First-principles data

Compound  Space group  Case  lab value  Functional  Result
Sb2Al3P5  I-4m2, tetragonal  at 3 GPa  -  DFT-LDA  density of states within about 0.2 eV of the Fermi energy 0.147 states/eV per atom
Na6MnO4  P6_3mc, hexagonal  -  -  r²SCAN+U  rate of change of the band gap with pressure 38.7 meV/GPa; calculated band gap volume deformation potential -2.25 eV; calculated derivative of the smallest direct gap with respect to ln V -2.46 eV; slope of ln(magnetic moment) vs. ln(volume) 0.01; bulk modulus under hydrostatic loading 58.2 GPa
hexagonal hafnium diboride  -  +1% uniaxial strain along [0001]  unstrained HfB2 (AlB2 type, P6/mmm): a = 3.142, c = 3.477 Å; unstrained HfB2 (hexagonal, P6/mmm): density 11.2 g/cm³ (theoretical density)  r2SCAN meta-GGA  lattice parameter a 3.128 Å; c 3.513 Å; crystallographic density Dx 11.16 g/cm³; average nearest-neighbour interatomic distance 2.044 Å; minimum first-shell coordination distance d_min of B 1.806 Å; distance from B to its farthest first-shell neighbor 1.806 Å
Co6NiP4  P-6m2, hexagonal  -  -  r2SCAN meta-GGA  PDOS(EF) of cobalt 3d orbitals per eV per atom of Co 0.56; PDOS(EF) of nickel 3d orbitals per eV per atom of Ni 0.23; PDOS(EF) of phosphorus 3p orbitals per eV per atom of P 0.10
K2TeClF5  P2_1/c, monoclinic  -  -  r2SCAN meta-GGA  elastic tensor component C11 29.1 GPa; elastic tensor component C12 17.6 GPa; elastic tensor component C13 8.4 GPa; elastic tensor component C22 30.8 GPa; elastic tensor component C23 13.3 GPa; elastic tensor component C33 37.0 GPa
BaTaNO2  Imma, orthorhombic  -  -  GGA-PBEsol  ΔEf -2.52 eV/atom
SrS  Pm-3m  -  -  r2SCAN meta-GGA  specific heat at constant volume at 298 K 0.399 kJ/(kg K)
ordered Ba0.25Sr0.75Cl2  I4/mmm, tetragonal  -  -  r²SCAN+rVV10 shifted to the HSE06 gap  photon energy at which the direct absorption coefficient reaches 1 μm⁻¹ 6.96 eV; calculated absorption onset energy minus bandgap 0.35 eV; photon energy at which the direct absorption coefficient reaches 10 μm⁻¹ 7.43 eV; absorption coefficient at 589 nm from direct transitions 0.00 per μm; photovoltaic efficiency limit of a 0.5 μm film from direct optical transitions 0.0 %